{"formula": "Nb3Sc2Zn", "sg": "P4/mmm", "xc": "r²SCAN", "volume of the conventional unit cell (Z = 1) [Å³]": 112.8}
{"formula": "FI2Y", "sg": "P63/mmc", "xc": "LDA", "volume of the conventional unit cell (Z = 2) [Å³]": 208.6, "volume per atom [Å³]": 26.07}
{"formula": "As4SSc5", "sg": "Immm", "xc": "r²SCAN", "volume of the conventional unit cell (20 atoms) [Å³]": 399.2}
{"formula": "CdCu4Ge2S2Se6Zn", "sg": "Cm", "xc": "PBEsol", "volume of the conventional unit cell [Å³]": 679.1, "number of formula units Z": 2, "volume per atom [Å³]": 21.22}
{"formula": "PbCd2HgSe4", "sg": "Ama2", "xc": "PET-OMat-S (machine-learned potential)", "volume of the conventional unit cell [Å³]": 1045, "number of atoms in the cell": 32, "volume per atom [Å³]": 32.65}
{"formula": "LiNa2Sn", "sg": "P63/mmc", "xc": "PET-OMat-S (machine-learned potential)", "volume of the conventional unit cell (Z = 2) [Å³]": 218.6}
{"formula": "Pt2Se6V", "sg": "P-3m1", "xc": "PBE+D3(BJ)", "volume of the conventional unit cell [Å³]": 180.3, "number of formula units Z": 1}
{"formula": "B2 YZn", "sg": "Pm-3m", "xc": "revPBE", "volume of the conventional unit cell (Z = 1) [Å³]": 46.77}
{"formula": "gallium(III) sulfide", "sg": "R-3c", "xc": "HSE06", "volume of the conventional unit cell (hexagonal axes) [Å³]": 542.7, "number of atoms in the cell": 30, "volume per atom [Å³]": 18.09}
{"formula": "D022 Pt3V", "xc": "PBEsol", "volume of the conventional unit cell (8 atoms) [Å³]": 114.9}
{"formula": "AuInPd4", "sg": "C2/m", "xc": "PBEsol", "volume of the conventional unit cell (12 atoms) [Å³]": 187.9, "volume per atom [Å³]": 15.66}
{"formula": "AuSbZr", "sg": "Pnma", "xc": "PET-OMat-S (machine-learned potential)", "volume of the conventional unit cell (Z = 4) [Å³]": 263.6}
{"formula": "Ag3AlGa6In2La3", "sg": "F222", "xc": "PBEsol", "volume of the conventional unit cell [Å³]": 1244, "number of formula units Z": 4}
{"formula": "Li4CuTeO6", "sg": "C2", "xc": "r²SCAN", "volume of the conventional unit cell (Z = 2) [Å³]": 223.4}
{"formula": "Ba2S6SbTa", "sg": "R-3", "xc": "PBE", "volume of the conventional unit cell (hexagonal axes) [Å³]": 776.6, "number of atoms in the cell": 30}
{"formula": "B2Ta3W4", "sg": "Cmmm", "xc": "r²SCAN", "volume of the conventional unit cell (18 atoms) [Å³]": 253.1}